Computed values

Q: What does r²SCAN give for D022 TiAl3 (I4/mmm)?
A: The electrical resistivity at 300 K is 9.5 μΩ-cm.
When TiAl3 (I4/mmm) is measured, the resistivity is 20 μΩ cm (film, approximate value).

Q: What does r2SCAN with HSE06 band edges give for Pd2B on a diamond (001) substrate (remark: this method failed its lab check)?
A: The n-SBH is 4.34 eV and the p-SBH is 0.95 eV.

Task: estimate the r2SCAN+rVV10 result for neutral V_Se in monoclinic Ag1 Ga1 Se3 Zn1 (Cm).
Answer: vacancy-induced change in total magnetic moment 0.00 Bohr magnetons

Task: estimate the r²SCAN result for Na3NiRh3O8 (R-3m).
Answer: mean Ni spin magnetic moment including the spin polarization it induces 1.27 Bohr magnetons and mean Rh spin magnetic moment including the spin polarization it induces 0.43 Bohr magnetons

Q: What does r²SCAN give for the (011) surface of RbSb2(PO4)(SO4)2 (P-1) (ending in Rb over O)?
A: The mean of the two principal surface stresses (tension positive) is -0.2 N/m.

Task: estimate the r2SCAN+U result for corkite (PbFe3(PO4)(SO4)(OH)6).
Answer: slope of Eg versus pressure -17.1 meV/GPa, calculated band gap volume deformation potential 1.23 eV, calculated logarithmic volume derivative of the minimum direct bandgap 1.23 eV, logarithmic derivative of the magnetic moment with respect to volume 0.05 and incompressibility K 71.7 GPa

Q: What does r²SCAN give for hexagonal Ba1 Pt4 Sn2 Sr1 (P-6m2)?
A: The volume-normalised absorption cross-section of a small spherical particle in water over 400–700 nm is 31 μm²/μm³ and the volume-normalised absorption cross-section of a small spherical particle in water over 700–1350 nm is 3.0 μm²/μm³.

Task: estimate the HSE06 result for SrMg5Br12 (C2/m).
Answer: calculated VBM–CBM gap 5.39 eV

Task: estimate the r2SCAN + spin-orbit coupling result for trigonal Ca1 Ir2 P2 (P3221) (remark: The undoped crystal's own electrons and holes change the coefficient by 10 μV/K or more up to 10¹⁸ per cm³ at 300 K, up to 10²⁰ at 600 K and up to 10²⁰ at 900 K, and the second set's often at heavier doping and lower temperature too. Those values, of which some even have their sign reversed, hang on the gap, and on giving electrons and holes the same relaxation time. r2SCAN usually makes a gap too narrow. HSE06 gives these bands a gap of 0.57 eV).
Answer: Seebeck coefficient α at 300 K without doping -26 μV/K, Seebeck coefficient α at 600 K without doping -54 μV/K and Seebeck coefficient α at 900 K without doping -62 μV/K

Q: What does r²SCAN give for tetragonal Co5 Ni4 Pt4 (I4/m)?
A: The elastic stiffness constant C16 is -28.8 GPa.

Q: What does r²SCAN give for jadeite (NaAlSi2O6) (C2/c)?
A: The E_above_hull is 0.0 meV per atom, the E_coh is 6.11 eV atom⁻¹ and the theoretical density is 3.34 g cm⁻³.
Experiment gives it a density of 3.32 g/cm³ (jadeite, specific gravity, approximate, natural gem material).

Q: What does r2SCAN+rVV10 give for triclinic C28H30O2S2 (P-1)?
A: The minimum C–H interatomic distance is 1.08 Å, the minimum C–O interatomic distance is 1.22 Å, the NN C–C separation is 1.37 Å and the minimum C–S interatomic distance is 1.70 Å.

Task: estimate the PBEsol result for orthorhombic Mo1 Nb4 Si1 (Cmmm).
Answer: volume per atom 16.3 Å3/atom

Q: What does PET-OMAD-S (machine-learned potential) give for trigonal Mg1 Se3 Te1 Zn3 (P3m1) (under biaxial strain of +1% in the (11-20) plane, other dimensions fixed)?
A: The lowest optical-branch frequency at the BZ center (negative for an imaginary mode) is 36.99 cm^-1.

Q: What does r²SCAN give for orthorhombic In2 Mg3 Zn1 (Ibam)?
A: The product of resistivity and electron mean free path along the least favourable axis is 19.7 ×10⁻¹⁶ Ω m².

Task: estimate the r²SCAN result for aragonite-type EuCO3.
Answer: electron occupation of the 2p subshell per oxygen atom 4.3 and oxygen 2p band centre (filled states only, valence band top at zero) -7.16 eV

Task: estimate the r2SCAN with HSE06 band edges result for V_O in monoclinic La5 N1 O2 S4 (C2/m) (on the 4i (0.5, 0, 0.09) site) (remark: further charges may be stable).
Answer: FWHM at 300 K of the luminescence from hole capture by a centre of charge +1 0.44 eV

Task: estimate the r2SCAN+rVV10 shifted to the HSE06 gap result for RbTlCl3 (R-3).
Answer: calculated absorption onset relative to the band gap 0.43 eV, absorption threshold for vertical transitions at α = 10 μm⁻¹ 2.66 eV, direct optical absorption coefficient α at λ = 589 nm 0.00 per μm and photovoltaic efficiency limit of a 0.5 μm film from direct optical transitions 7.7 %

Task: estimate the PBEsol+DMFT result for Cr_Al in tetragonal Al1 Cu1 Te2 (I-42d) (substitution level 1/8).
Answer: maximum PM-phase persistent d-shell moment 4.292 Bohr magnetons and largest instantaneous d-electron local moment 4.389 Bohr magnetons

Task: estimate the AMSET without the carriers' screening of phonons (r2SCAN's bands fitted to HSE06's, with spin-orbit coupling) result for orthorhombic As3 Rb1 Sn3 (Pnma) (temperature: 900, bands: hse06, carriers: holes, doping: 19).
Answer: AMSET hole drift mobility at T = 900 K 11 cm²/Vs, hole mobility μh at 900 K along the second-highest-mobility axis (AMSET) 14 cm²/Vs, polar optical phonon (POP) fraction of intrinsic hole scattering at 900 K 82 %, intrinsic hole–polar-phonon scattering rate at 900 K 145.1 per ps, hole drift mobility μ computed using AMSET at a carrier density of 10¹⁹ cm⁻³ and 900 K 10 cm²/Vs and p-type conductivity at p = 10¹⁹ cm⁻³ and 900 K (AMSET) 16 S/cm

Q: What does r²SCAN give for hexagonal Ag1 La1 Si1 (P63/mmc)?
A: The reflectivity (450 nm) is 40 %, the reflectivity (550 nm) is 43 %, the reflectivity (633 nm) is 49 % and the reflectivity (650 nm) is 51 %.

Task: estimate the rVV10 result for Cd substituting for Bi (site 2 of 3) in nevskite (BiSe) (P-3m1) (1 in 18) (remark: doubtful).
Answer: net μ_spin per cell 0.362 Bohr magnetons and largest local spin magnetic moment μ_spin 0.032 Bohr magnetons

Q: What does PBEsol give for tetragonal Cd1 Co2 Pt8 Zn1 (I4/mmm)?
A: The volume per atom is 14.4 Å3/atom.

Q: What does HSE06 give for the B_C-V_Si associate in 4H-SiC (remark: B_C–v_Si(0) can rearrange into a lower defect; B_C–v_Si(-1) can rearrange into a lower defect; B_C–v_Si can rearrange into a lower defect)?
A: The (0/−) CTL above the VBM is 1.07 eV and the (0/−) CTL below the CBM is 2.07 eV.

Task: estimate the r2SCAN+rVV10 result for rhombohedral As8 Se9 (R-3m) (remark: has imaginary modes; without LO-TO splitting).
Answer: top zone-centre optical mode 283 cm^-1

Task: estimate the r²SCAN result for cubic As1 Ni1 Sc1 (F-43m).
Answer: volume per atom 16.2 Å3/atom

Task: estimate the PET-OMAD-S (machine-learned potential) result for tetragonal Cl1 H1 In1 (I4/mmm) (4 GPa) (remark: without LO-TO splitting).
Answer: top zone-centre optical mode 4017 cm^-1

Q: What does r2SCAN+rVV10 give for TiW (100) [bcc (100)] on a Cu3Sn (021) substrate?
A: The work per unit area to separate the interface into two free surfaces is 3.26 J/m^2, the shortest distance across the interface is 2.51 Å and the contact potential difference is -0.44 eV.

Task: estimate the r²SCAN result for orthorhombic Co1 P1 Sc2 (Amm2).
Answer: logarithmic derivative of the magnetic moment with respect to volume 1.86 and incompressibility K 105 GPa

Task: estimate the r²SCAN result for orthorhombic Ge1 Si1 Zr3 (Cmmm).
Answer: elastic stiffness constant C44 104 GPa, elastic stiffness constant C55 105 GPa and elastic stiffness constant C66 106 GPa

Q: What does PBEsol give for Ag3Ga2 (P-3m1)?
A: The electronic DOS in a window of about ±0.2 eV centered on the Fermi energy is 0.255 states/eV per atom.

Task: estimate the HSE06 result for the Sb_Si-Cl_i associate in Si.
Answer: μ_spin(q = 0) 0 Bohr magnetons